DFT results

r²SCAN run on TiTaSiC3 (P3m1, no. 156) finished: conventional cell volume (Z = 1) = 75.46 Å³, volume per atom = 12.58 Å³
r²SCAN run on FeMo16W15 (F-43m, no. 216) finished: cell volume V (Z = 4) = 2006 Å³
r2SCAN+U run on Al2CrF9 (P-3m1) finished: unit cell volume (Z = 1) = 148.0 Å³, volume per atom = 12.33 Å³
r²SCAN run on Hf4C2AsSe (P-6m2, no. 187) finished: unit cell volume (8 atoms) = 126.6 Å³
CHGNet 0.3.0 (machine-learned potential) run on tetragonal YC2 (I4/mmm, no. 139) finished: volume of the conventional unit cell (6 atoms) = 84.73 Å³
r2SCAN+rVV10 run on ZnSe (Pbam, no. 55) finished: conventional cell volume (32 atoms) = 725.1 Å³, volume per atom = 22.66 Å³
optB86b-vdW run on ilmenite-type NaNbO3 (R-3) finished: cell volume V (hexagonal axes) = 386.4 Å³, number of formula units Z = 6, volume per atom = 12.88 Å³
r²SCAN run on Zn2Be2Ir4Ca (I4/mmm, no. 139) finished: unit cell volume (Z = 2) = 265.1 Å³
r2SCAN+rVV10 run on SnSc2SiSe6 (P6_3/mcm, no. 193) finished: unit cell volume = 530.8 Å³, number of atoms in the cell = 20
PET-OMat-S (machine-learned potential) run on AlBaBr6 (Fm-3m, no. 225) finished: cell volume (Z = 4) = 1501 Å³
r²SCAN run on Zn4SnTe2Se3 (Cm, no. 8) finished: volume of the unit cell (20 atoms) = 539.5 Å³
GGA-PBEsol run on fluorite-type Sn2Pt finished: conventional cell volume (Z = 4) = 268.4 Å³
r²SCAN run on cubic perovskite YbKF3 (Pm-3m, no. 221) finished: conventional cell volume (5 atoms) = 80.91 Å³, volume per atom = 16.18 Å³
r²SCAN run on Ag2CuSr3As3 (R32, no. 155) finished: cell volume V (hexagonal axes, 27 atoms) = 658.1 Å³
PBE+D3(BJ)-ATM run on NaLiTe2 (P3m1) finished: cell volume V = 218.9 Å³, number of formula units Z = 2
r²SCAN run on CaCu4P2 (P42/mnm) finished: unit-cell volume (14 atoms) = 198.1 Å³
r2SCAN+rVV10 run on RuAu3P3 (P21/c) finished: cell volume (Z = 8) = 928.5 Å³, volume per atom = 16.58 Å³
r²SCAN run on ScYGe4 (P2/c, no. 13) finished: unit-cell volume (Z = 2) = 248.5 Å³
GGA-PBEsol run on Sb3Al2AsN2P2 (Cm) finished: unit cell volume = 411.3 Å³, number of atoms in the cell = 20, volume per atom = 20.57 Å³
GGA-PBEsol run on Pt3MgO6 (Cmmm, no. 65) finished: unit cell volume = 222.7 Å³, number of formula units Z = 2
PET-OMat-S (machine-learned potential) run on Mn4CaO8 (R-3m, no. 166) finished: unit cell volume (hexagonal axes) = 524.2 Å³, number of formula units Z = 3, volume per atom = 13.44 Å³
r2SCAN+U+rVV10 run on VMgTlBr6 (C2, no. 5) finished: unit-cell volume (18 atoms) = 558.9 Å³
r2SCAN-L run on Al3PtRu2 (P2/m, no. 10) finished: unit cell volume = 81.69 Å³, number of atoms in the cell = 6, volume per atom = 13.61 Å³
r²SCAN run on NbTa2HfC3 (R3m, no. 160) finished: unit cell volume (hexagonal axes, 21 atoms) = 268.0 Å³
SevenNet-l3i5 (machine-learned potential) run on NbTaV2O8 (Pm, no. 6) finished: unit cell volume = 140.0 Å³, number of formula units Z = 1
GGA-PBE run on Ta2LaO6 (P4/mmm, no. 123) finished: volume of the unit cell (9 atoms) = 127.6 Å³, volume per atom = 14.18 Å³
r²SCAN run on Hf2MnCo3 (R-3m) finished: volume of the conventional unit cell (hexagonal axes) = 252.9 Å³, number of atoms in the cell = 18, volume per atom = 14.05 Å³
r²SCAN run on RbAlMo2O8 (P-3m1) finished: volume of the unit cell = 200.4 Å³, number of atoms in the cell = 12
HSE06 run on Pr2O3 (R-3c, no. 167) finished: cell volume (hexagonal axes) = 514.8 Å³, number of atoms in the cell = 30, volume per atom = 17.16 Å³
GGA-PBEsol run on Ag2LiRbTe2 (P-3m1, no. 164) finished: unit cell volume = 160.7 Å³, number of atoms in the cell = 6
rigid-ion Morse (force field) run on SnO2 (I4/m, no. 87) finished: volume of the unit cell = 361.2 Å³, number of atoms in the cell = 24
GGA-PBEsol run on Pt10Tl2AsP (Pmmm) finished: cell volume = 226.2 Å³, number of atoms in the cell = 14